DFT results

r²SCAN+rVV10 run on RuSi(100) (P213)/GeO2(10-11) (P3121) junction finished: shortest distance across = 1.71 Å
r²SCAN+rVV10 run on In(101) (I4/mmm)/CdS(110) (F-43m) junction finished: shortest distance across = 2.62 Å, interface dipole = -0.96 eV
r²SCAN+rVV10 run on HoMg(111) (Pm-3m)/Al2O3(0001) (R-3c) junction finished: shortest distance across = 2.40 Å, interface dipole = 0.84 eV
r²SCAN+rVV10 run on Mg(10-10) (P63/mmc)/BeSe(110) (F-43m) junction finished: shortest distance across = 2.61 Å, interface dipole = -0.656 eV
r²SCAN+rVV10 run on Co2FeAl(111) (Fm-3m)/BAs(111)B (F-43m) junction finished: shortest distance across = 1.89 Å, interface dipole = -1.12 eV
r²SCAN+rVV10 run on Zr(0001) (P63/mmc)/AuBr(001) (P42/ncm) junction finished: shortest distance across = 2.70 Å, interface dipole = -1.03 eV
r²SCAN+rVV10 run on Cu(111) (Fm-3m)/CaCl2(100) (Pnnm) junction finished: shortest distance across = 2.41 Å, interface dipole = -0.500 eV
r²SCAN+rVV10 run on Fm-3m NbN(100) on Fm-3m LiF(100) finished: shortest distance across = 2.29 Å, interface dipole = 0.666 eV
r²SCAN+rVV10 run on PtCoO2(01-12) (R-3m)/NaHF2(01-12) (R-3m) junction finished: shortest distance across = 1.97 Å, interface dipole = 0.80 eV
r²SCAN+rVV10 run on PtSb(10-11) (P63/mmc)/YCuO2(10-10) (P63/mmc) junction finished: shortest distance across = 2.24 Å, interface dipole = 0.86 eV
r²SCAN+rVV10 run on SrNbO3(010) (Pnma)/Ga2Te5(121) (I4/m) junction finished: shortest distance across = 3.29 Å, interface dipole = -2.57 eV
r²SCAN+rVV10 run on BaCu2O2(001) (I41/amd)/CoCr2O4(100) (Fd-3m) junction finished: shortest distance across = 1.82 Å, interface dipole = -2.22 eV
r²SCAN+rVV10 run on W5Si3(110) (I4/mcm)/SiO2(10-11) (P3221) junction, coincidence cell 2 finished: shortest distance across = 1.85 Å
r²SCAN+rVV10 run on YZn(100) (Pm-3m)/NaF(100) (Fm-3m) junction finished: shortest distance across = 2.19 Å, interface dipole = 1.61 eV
r²SCAN+rVV10 run on SiO2(100) (P41212)/ThO2(110) (Fm-3m) junction finished: shortest distance across = 1.62 Å
r²SCAN+rVV10 run on NbB2(10-11) (P6/mmm)/InN(10-10) (P63mc) junction finished: shortest distance across = 1.46 Å, interface dipole = -0.02 eV
r²SCAN+rVV10 run on Mg(0001) (P63/mmc)/Bi2Te3(0001) (R-3m) junction finished: shortest distance across = 2.88 Å, interface dipole = -0.376 eV
r²SCAN+rVV10 run on YPd3(111) (Pm-3m)/SrCaSn(001) (Pnma) junction finished: shortest distance across = 2.72 Å, interface dipole = 1.57 eV
r²SCAN+rVV10 run on TaB2(10-12) (P6/mmm)/BaAu2P4(011) (Fddd) junction finished: shortest distance across = 2.31 Å, interface dipole = -0.50 eV
r²SCAN+rVV10 run on LaZn(110) (Pm-3m)/Cs2O(0001) (R-3m) junction finished: shortest distance across = 3.90 Å, interface dipole = 1.48 eV
r²SCAN+rVV10 run on Au(110) (Fm-3m)/ZrO2(110) (Fm-3m) junction finished: shortest distance across = 2.29 Å, interface dipole = 1.35 eV
r²SCAN+rVV10 run on NbC(100) (Fm-3m)/CuGaSe2(110) (I-42d) junction finished: shortest distance across = 2.03 Å, interface dipole = -1.28 eV
r²SCAN+rVV10 run on Y2C(0001) (R-3m)/CdTe(110) (F-43m) junction finished: shortest distance across = 3.06 Å, interface dipole = -0.25 eV
r²SCAN+rVV10 run on Pnma PtSi(100) on Pnma Sb2S3(100) finished: shortest distance across = 2.08 Å, interface dipole = 0.05 eV